{"compound": "CdHgZn2S4", "space_group": "Fmm2", "method": "LDA", "remark": "doubtful: it includes the strain energy of another functional's geometry", "relative energy vs. I4̄ ordering [meV atom⁻¹]": 10.39}